r²SCAN run on YScZnIn in P-43m finished: formation enthalpy = -0.49 eV atom⁻¹